formula  space group  theory  result
TaMgN2  I4_1/amd  MACE-MPA-0 (machine-learned potential)  volume of the unit cell 164.8 Å³; number of formula units Z 4
α-cobalt  -  PBE  volume of the unit cell (2 atoms) 21.59 Å³
Heusler SnFeCo2  -  r²SCAN  volume of the unit cell (Z = 4) 211.8 Å³
Al3InSb4  Pmm2  r2SCAN+D3(BJ)-ATM  volume of the unit cell 243.1 Å³; number of formula units Z 1
germanium diselenide  I-42d  PET-OMat-S (machine-learned potential)  volume of the unit cell (12 atoms) 359.3 Å³
HgCdMgS3  Cm  PET-MAD-S 1.6+D3(BJ) (machine-learned potential)  volume of the unit cell (12 atoms) 291.3 Å³
In2Mg2Ba4Si3Ge  Fmm2  PBEsol  volume of the unit cell (48 atoms) 1429 Å³; volume per atom 29.77 Å³
AgBiS2  R-3m  r2SCAN+D4  volume of the unit cell (hexagonal axes, Z = 3) 263.0 Å³
Sr2Si3Ge  Pmm2  HSE06  volume of the unit cell 148.4 Å³; number of formula units Z 1; volume per atom 24.73 Å³
LiCo6Ge6  P6/mmm  PBE  volume of the unit cell 169.1 Å³; number of formula units Z 1
Au3Zn  Pm-3m  PET-OMAD-S (machine-learned potential)  volume of the unit cell (Z = 1) 64.51 Å³
V2Zr3CN4  P3m1  PET-OMat-S (machine-learned potential)  volume of the unit cell (10 atoms) 110.1 Å³